Simulation summary

At the r2SCAN+rVV10 level, Mg1 Na2 S4 Sn1 [I$\bar{4}$, No. 82] shows a magnetic moment of 0.00 μB/atom.

According to HSE06+D3, Cl6 In1 Rb2 Y1 [P2$_{1}$/c, No. 14] has a magnetic moment of 0.00 μB/atom.

According to r²SCAN, LiFe2P2 [P4mm] has a magnetic moment of 0.00 μB/atom.

At the HSE06+D3 level, Br1 N1 O1 [Cm, No. 8] shows a magnetic moment of 0.00 μB/atom.

According to r²SCAN, YP2O6F [Imma] has a magnetic moment of 0.00 μB/atom.

At the r²SCAN level, Ba1 Cs1 Sb1 [Pnma, No. 62] shows a magnetic moment of 0.00 μB/atom.

At the PBE level, Hf2 O6 V1 [Fdd2, No. 43] shows a magnetic moment of 0.11 μB/atom.

At the r²SCAN level, F2 S1 Th1 [P2$_{1}$/m, No. 11] shows a magnetic moment of 0.00 μB/atom.

According to r²SCAN, As1 F6 K1 Kr2 [Fm$\bar{3}$m, No. 225] has a magnetic moment of 0.00 μB/atom.

According to PBE, B1 O3 Y1 [P2$_{1}$/c, No. 14] has a magnetic moment of 0.00 μB/atom.

According to r²SCAN, cubic Laves phase MgCu$_{2}$ has a magnetic moment of 0.00 μB/atom.

At the r2SCAN+U level, Ni1 O6 Sr2 Ta1 [R$\bar{3}$, No. 148] shows a magnetic moment of 0.10 μB/atom.